{"compound": "MoRh6Ga", "space_group": "No. 123", "method": "r2SCAN meta-GGA", "bulk modulus [GPa]": 266}
{"compound": "Y2Ir4AlSn3", "space_group": "No. 115", "method": "r2SCAN meta-GGA", "bulk modulus [GPa]": 147}
{"compound": "Ba4Sn2Bi5", "space_group": "No. 10", "method": "r²SCAN+rVV10", "bulk modulus [GPa]": 36}
{"compound": "BaCa2SbP", "space_group": "P4mm", "method": "r²SCAN+rVV10", "bulk modulus [GPa]": 29}
{"compound": "Hf2InN", "space_group": "No. 166", "method": "r2SCAN meta-GGA", "bulk modulus [GPa]": 152}
{"compound": "NaCoNi2O6", "space_group": "No. 12", "method": "SevenNet-l3i5 (machine-learned potential)", "bulk modulus [GPa]": 46}
{"compound": "Dy2NiRuO6 double perovskite", "method": "r2SCAN meta-GGA", "bulk modulus [GPa]": 195}
{"compound": "L12 ScIr3", "space_group": "No. 221", "method": "r2SCAN meta-GGA", "bulk modulus [GPa]": 264}